crystal  symmetry  theory  remark  electron effective mass [mₑ]
Mg2 Pb2 S5 Sn1  R3m, No. 160  r²SCAN+rVV10+SOC  -  0.35
Ca1 O24 P6 Zr4  R-3, No. 148  DFT-r2SCAN  -  13.00
Cs1 Mg2 Na1 Sb2  P4mm, No. 99  r²SCAN+rVV10  -  0.21
Mg1 O6 Ti2 Zn1  R3, No. 146  DFT-r2SCAN  -  3.90
Mg1 S2 Te1 Zn2  P3m1, No. 156  mBJ  -  0.28
As1 Ga1 In4 P4  Imm2, No. 44  DFT-PBEsol  -  0.04
ordered AlP0.2Sb0.8  I-4, No. 82  DFT-PBEsol  doubtful  0.33
La1 Sc1 Se3  P21/m, No. 11  DFT (LDA)  -  0.78
Sr3MoN4  C2/c  DFT-r2SCAN  -  1.20
K2Zn3RuF12  R-3m  DFT-r2SCAN  -  32.00
Cd1 Cs2 Se3 Sn1 Te1  Cmc21, No. 36  r²SCAN+D3(BJ)-ATM  -  0.61
SrSnTe2  P4/mmm  r²SCAN+rVV10  -  0.17
Co1 Ir1 Sb2 Te2  P21, No. 4  DFT-r2SCAN  -  1.12
F6 Hf1 Mn1  Fm-3m, No. 225  r²SCAN+U  -  0.64
Bi1 Ge3 Li1 Te5  R3m, No. 160  r²SCAN+rVV10  -  0.39
Ba3 O5 Si1  P-43m, No. 215  DFT-r2SCAN  -  0.43
Rb4H2IBr  P2/m  r²SCAN+rVV10  -  0.49
Cr1 F6 In2  P-1, No. 2  r²SCAN+U  -  1.20
C18H14OS2  P-1  r²SCAN+rVV10  -  3.30
F5 Ga1 Mg1  C2221, No. 20  DFT-r2SCAN  -  0.57
Ga1 La3 Se7 Zn1  P63, No. 173  r²SCAN+rVV10  -  0.67
Co2 Cu1 F8 Sr1  Cmmm, No. 65  r²SCAN+U  -  20.00
Ho3 Li4 Nd1 Se8  R-3m, No. 166  DFT-r2SCAN  -  0.49
B1 Li1 Mn1 O3  P-6, No. 174  r²SCAN+U  -  0.52